First-principles data

InScAl6N8 (P3m1)
functional: GGA-PBEsol
unit cell volume: 183.9 Å³
number of atoms in the cell: 16

BiCl3 (Pnma)
functional: r2SCAN+rVV10
volume of the unit cell (Z = 4): 415.7 Å³

hexagonal GeO2
functional: SevenNet-0 (machine-learned potential)
unit cell volume (9 atoms): 128.9 Å³
volume per atom: 14.32 Å³

SrIrP (P213)
functional: r2SCAN meta-GGA
unit cell volume (Z = 4): 255.0 Å³

Al4ZnGa (P4/mmm)
functional: rev-vdW-DF2
volume of the conventional unit cell (Z = 1): 98.49 Å³

Ru3MnO8 (C2/m)
functional: PET-OMat-S (machine-learned potential)
volume of the conventional unit cell: 256.3 Å³
number of formula units Z: 2
volume per atom: 10.68 Å³

Cd5OSe4 (I-4m2)
functional: MACE-MPA-0 (machine-learned potential)
volume of the conventional unit cell (Z = 2): 535.1 Å³

HfGe (Fm-3m)
functional: GGA-PBEsol
volume of the unit cell (8 atoms): 155.5 Å³